DFT results

r2SCAN with HSE06 band edges run on AuGa on O-terminated diamond(111) (remark: this method failed its lab check) finished: n-type Schottky barrier = 4.17 eV, p-type Schottky barrier = 1.13 eV
r2SCAN+rVV10 with HSE06 band edges run on tetragonal Si3Ge(210) [diamond structure (310)] with a tetragonal Nb5Se4(110) overlayer (remark: this method failed a lab check: a barrier's change between two metals on one substrate) finished: n-type Schottky barrier = 0.60 eV, p-type Schottky barrier = 0.23 eV
r2SCAN with hybrid band edges run on a-Al0.7Si0.3O1.65/Ge insulator-semiconductor interface (remark: a learned potential made the glass; this method failed its lab check) finished: conduction band offset (CBO, barrier for electrons) = 3.551 eV, valence band offset (VBO, barrier for holes) = 3.696 eV
r2SCAN with HSE06 band edges run on Au in contact with CdTe(001) (remark: this method failed a lab check: a barrier's change between two contacts on one III–V crystal; this method failed a lab check: a barrier's change between two nitrides or other such compounds on Si or Ge) finished: n-type Schottky barrier = 0.43 eV, p-type Schottky barrier = 0.82 eV; vs observed: Au on CdTe: Schottky barrier for electrons 0.6 eV (300 K, vacuum cleaved, photoresponse), Schottky barrier for holes 0.73 eV (p-type)
r2SCAN+rVV10 with HSE06 band edges run on In(101)–fluorite-type CaF2(110) interface finished: n-type Schottky barrier = 3.72 eV
r2SCAN+rVV10 with HSE06 band edges run on cubic CaO(100) with a hexagonal NbN(10-12) overlayer (remark: this method failed a lab check: a barrier's change between two metals on one substrate) finished: n-type Schottky barrier = 2.06 eV, p-type Schottky barrier = 3.25 eV
r2SCAN with HSE06 band edges run on HfGe2 on InGaAs2(001) (remark: this method failed a lab check: a barrier's change between two contacts on one III–V crystal; this method failed a lab check: a barrier's change between two nitrides or other such compounds on Si or Ge) finished: n-type Schottky barrier = 0.0212 eV, p-type Schottky barrier = 0.498 eV
r2SCAN+rVV10 with HSE06 band edges run on P-6m2 WC(10-11) on P63/mmc SrAgP(0001) (remark: this method failed a lab check: a barrier's change between two metals on one substrate) finished: n-type Schottky barrier = 1.03 eV, p-type Schottky barrier = -0.0830 eV
r2SCAN with hybrid band edges run on a-Ti0.6Sc0.4O1.31N0.33/Si insulator-semiconductor interface (remark: a learned potential made the glass; this method failed its lab check) finished: conduction band offset (CBO, barrier for electrons) = 0.065 eV, valence band offset (VBO, barrier for holes) = 2.613 eV
r2SCAN+rVV10 with HSE06 band edges run on Cu(111)–SiO2(110) (rutile type) interface finished: n-type Schottky barrier = 3.11 eV; vs observed: Cu on SiO2 (amorphous): Schottky barrier for electrons 3.8 eV (film, photoresponse)
r2SCAN+rVV10 with HSE06 band edges run on cubic HfO2(110) with an orthorhombic NiGe(101) overlayer (remark: this method failed a lab check: a barrier's change between two metals on one substrate) finished: n-type Schottky barrier = 2.11 eV, p-type Schottky barrier = 3.32 eV
r2SCAN with hybrid band edges run on a-Ti0.7Si0.3O2/GaN insulator-semiconductor interface (remark: a learned potential made the glass; this method failed a lab check: barrier for electrons) finished: conduction band offset (CBO, barrier for electrons) = 1.267 eV